First-principles data

Calculations on the (01-1) face of As16S17 (No. 1) with r2SCAN+rVV10 yield a surface energy of 0.18 J/m2.